Calculated properties

Calculations on hexagonal Zn-Pb compound ZnPb3 (#194) with SevenNet-l3i5 (machine-learned potential) yield a volume of the unit cell (Z = 2) of 229.7 Å³.

Calculations on hexagonal potassium sodium phosphide (K2NaP) (#194) with r2SCAN yield a unit cell volume of 241.5 Å³ and a number of formula units Z of 2.

Calculations on rhombohedral cadmium rhodium bromide (CdRhBr6) (#148) with PBEsol yield a unit cell volume (hexagonal axes, Z = 3) of 614.9 Å³.

Calculations on tetragonal aluminum gallium nitride (Al5Ga3N8) (#81) with PBE yield a volume of the conventional unit cell of 176.9 Å³ and a number of atoms in the cell of 16.

With GAM, we obtain for trigonal In2AlN2P (#156) a conventional cell volume (12 atoms) of 210.1 Å³ and a volume per atom of 17.51 Å³.

Calculations on orthorhombic indium aluminum oxide (InAlO3) (#62) with HSE06 yield a unit cell volume (Z = 4) of 194.8 Å³.

Calculations on triclinic Mo2O2Br7Cl (#1) with rVV10 yield a cell volume of 307.4 Å³, a number of formula units Z of 1 and a volume per atom of 25.61 Å³.

With rigid-ion Morse (force field), we obtain for monoclinic ZrO2 (P21/c) a unit-cell volume (Z = 4) of 141.6 Å³.